Calculated properties

With r²SCAN+DMFT at 600 K, we obtain for AgSnF6 (P-1) a relative contribution of one type of magnetic ion to the states at the poorer band edge (DMFT) of 68 %.